According to r²SCAN+D3(BJ), GaCl2Br (C2/m) has a cell volume V (16 atoms) of 488.6 Å³.
According to r²SCAN, NbPd4Cu (C2/m) has a unit cell volume (12 atoms) of 177.1 Å³.
At the GGA-PBE level, B2 cobalt monosilicide shows a cell volume (2 atoms) of 21.77 Å³.
According to r²SCAN, Y2TiPt9 (P4/mmm) has a unit cell volume of 197.6 Å³ and a number of atoms in the cell of 12.
At the GAM level, PtGeTe (P213) shows a cell volume V of 268.6 Å³ and a number of atoms in the cell of 12.
At the GGA-PBEsol level, TaVMoP3 (P-6) shows a unit cell volume (Z = 1) of 85.02 Å³.
At the GGA-PBEsol level, NaNbO3 (P4mm) shows a unit cell volume (5 atoms) of 61.74 Å³.
At the r²SCAN+rVV10 level, CdZnSe2 (I-42d) shows a cell volume V of 403.4 Å³, a number of formula units Z of 4 and a volume per atom of 25.21 Å³.
According to r²SCAN, Ba6Ag5Zn (Cmmm) has a unit cell volume (24 atoms) of 817.0 Å³.
According to GGA-PBEsol, Ir4NiPd4 (Imm2) has a conventional cell volume (18 atoms) of 249.4 Å³.
At the PET-OMat-S+D3(BJ) (machine-learned potential) level, SnZrS4 (P3m1) shows a cell volume V (Z = 2) of 268.4 Å³ and a volume per atom of 22.37 Å³.
At the GGA-PBEsol level, LaAuMgSb2 (P3m1) shows a volume of the conventional unit cell of 145.9 Å³, a number of atoms in the cell of 5 and a volume per atom of 29.17 Å³.
At the r²SCAN level, Mg5Au4Ga (P4/mmm) shows a cell volume V (10 atoms) of 177.0 Å³ and a volume per atom of 17.70 Å³.
At the GGA-PBEsol level, ThPo (P-6m2) shows a volume of the conventional unit cell (2 atoms) of 64.32 Å³.
At the r²SCAN+rVV10 level, Tl2HgBr8 (C2/m) shows a unit cell volume of 695.9 Å³ and a number of formula units Z of 2.
At the B3LYP level, LiY7Cu16O32 (P2) shows a volume of the conventional unit cell of 623.8 Å³ and a number of atoms in the cell of 56.
At the GGA-PBEsol level, BaPb5HfO8 (Immm) shows a cell volume (Z = 2) of 542.7 Å³ and a volume per atom of 18.09 Å³.
According to GGA-PBE, PrNiIn3Sn (Cmcm) has a unit cell volume (Z = 4) of 562.1 Å³ and a volume per atom of 23.42 Å³.
According to r²SCAN, rhombohedral KO3I (R3m) has a unit cell volume (hexagonal axes) of 264.6 Å³ and a number of formula units Z of 3.
According to r²SCAN, Ca3O2 (P4/nmm) has a unit cell volume of 1589 Å³ and a number of formula units Z of 16.
At the GGA-PBEsol level, Pb5SnS5Se (P3m1) shows a volume of the conventional unit cell of 309.3 Å³ and a number of formula units Z of 1.
According to r²SCAN, Sr4Pd2Ag (Cm) has a volume of the unit cell of 912.8 Å³ and a number of formula units Z of 4.
According to r²SCAN, SiSn (P-4m2) has a unit cell volume of 216.3 Å³ and a number of formula units Z of 4.
According to r²SCAN+U, GeMoO4 (I41md) has a volume of the unit cell of 250.6 Å³ and a number of formula units Z of 4.